Computed values

Fe7Pt [Im-3m, cubic] was studied in LAK, where its volume of the conventional unit cell (Z = 2) equals 209.4 Å³. ScAgS2 [R-3m, rhombohedral] was studied in optB86b-vdW, where its volume of the conventional unit cell (hexagonal axes, Z = 3) equals 271.8 Å³. Within r2SCAN, In8C [P-3m1, trigonal] is found to have a volume of the conventional unit cell of 1461 Å³, a number of formula units Z of 6 and a volume per atom of 27.06 Å³. YMoN3 [P2_1/m, monoclinic] was studied in HSE06, where its volume of the conventional unit cell (Z = 2) equals 152.0 Å³. Zr3SiO8 [R-3m, rhombohedral] was studied in PBEsol, where its volume of the conventional unit cell (hexagonal axes) equals 372.9 Å³ and its number of atoms in the cell equals 36. BaAg2SnS4 [I222] was studied in revPBE, where its volume of the conventional unit cell equals 438.4 Å³ and its number of atoms in the cell equals 16. Fe3GaB [Pm-3m, cubic] was studied in PBEsol, where its volume of the conventional unit cell (5 atoms) equals 54.02 Å³. Within SevenNet-0 (machine-learned potential), Mn3Ir [Pm-3m, cubic] is found to have a volume of the conventional unit cell (4 atoms) of 47.93 Å³.